Calculated properties

Within r2SCAN, Ba2Zn15Al2 intermetallic (No. 166) is found to have a mean atoms-in-molecules (AIM) charge on Ba of 1.09 e, a mean atoms-in-molecules (AIM) charge on Zn of -0.19 e and a mean atoms-in-molecules (AIM) charge on Al of 0.32 e.